trigonal GaAl2P3 (No. 156) was studied in PBE, where its volume of the unit cell equals 125.2 Å³, its number of atoms in the cell equals 6 and its volume per atom equals 20.87 Å³. Within HSE06, tetragonal Pb2Si (No. 119) is found to have a volume of the conventional unit cell (12 atoms) of 401.7 Å³ and a volume per atom of 33.47 Å³. orthorhombic Cs2AgSeCl (No. 36) was studied in optB86b-vdW, where its unit cell volume equals 680.0 Å³ and its number of atoms in the cell equals 20. Within PBEsol, monoclinic NaLi2Lu3S6 (No. 12) is found to have a unit cell volume (Z = 2) of 470.1 Å³. Within PET-MAD-S 1.6 (machine-learned potential), monoclinic ordered NbSe0.5S0.5 (No. 8) is found to have a cell volume (32 atoms) of 537.8 Å³. SbAsO3 (P21/c) was studied in r2SCAN, where its conventional cell volume (Z = 4) equals 337.0 Å³. DyPd2Ga (Pnma) was studied in r2SCAN, where its unit-cell volume (Z = 4) equals 289.6 Å³. monoclinic Cd4Zn2Se5Te (No. 8) was studied in PET-OMat-S (machine-learned potential), where its unit-cell volume equals 689.7 Å³ and its number of atoms in the cell equals 24. Within optB88-vdW, tetragonal La2Bi2O4I3Br (No. 107) is found to have a unit cell volume of 609.2 Å³ and a number of formula units Z of 2. rhombohedral MoCu2 (No. 166) was studied in r2SCAN, where its unit cell volume (hexagonal axes, 9 atoms) equals 118.6 Å³. monoclinic ScVB2 (No. 11) was studied in PBEsol, where its unit cell volume (Z = 2) equals 85.67 Å³. triclinic BaAu2SiTe3Se (No. 1) was studied in r2SCAN, where its cell volume (8 atoms) equals 258.6 Å³. Within r²SCAN+rVV10, triclinic LuBiSnO6 (No. 2) is found to have a unit cell volume (72 atoms) of 892.1 Å³. hexagonal AgCl (No. 186) was studied in PBEsol, where its unit cell volume (4 atoms) equals 103.9 Å³. trigonal NaLi2As (No. 164) was studied in r²SCAN+rVV10, where its unit-cell volume equals 147.8 Å³ and its number of formula units Z equals 2. Within r2SCAN, rhombohedral LaAgO2 (No. 166) is found to have a volume of the unit cell (hexagonal axes, Z = 3) of 233.3 Å³. Within r2SCAN, antiperovskite Sr3SnO (No. 221) is found to have a volume of the conventional unit cell of 136.4 Å³ and a number of atoms in the cell of 5. Within r2SCAN, tetragonal Ni5GaSi (No. 123) is found to have a cell volume of 80.57 Å³ and a number of atoms in the cell of 7. Within PET-OMat-S (machine-learned potential), orthorhombic Sr2IrPtIn4 (No. 38) is found to have a unit cell volume (Z = 2) of 400.6 Å³. MoCrAlC (P63mc) was studied in LDA, where its conventional cell volume (Z = 2) equals 94.04 Å³ and its volume per atom equals 11.76 Å³. La4CuIn3 (Pmm2) was studied in PBEsol, where its unit cell volume (8 atoms) equals 236.3 Å³ and its volume per atom equals 29.53 Å³. CoAu7Bi6Sb10 (R-3) was studied in r2SCAN, where its unit cell volume (hexagonal axes, 72 atoms) equals 1851 Å³. Within PBEsol, rhombohedral BaBi2Ga2O7 (No. 155) is found to have a cell volume V (hexagonal axes) of 660.2 Å³, a number of atoms in the cell of 36 and a volume per atom of 18.34 Å³. monoclinic GaAl3N4 (No. 6) was studied in CHGNet 0.3.0 (machine-learned potential), where its conventional cell volume equals 87.01 Å³ and its number of formula units Z equals 1.